With DFT-LDA, we obtain for HfSSe (P3m1) a cell volume V of 65.86 Å³ and a number of atoms in the cell of 3.
Calculations on Ba2InPO6 (Fm-3m) with PET-OMat-S (machine-learned potential) yield a unit cell volume (40 atoms) of 514.1 Å³.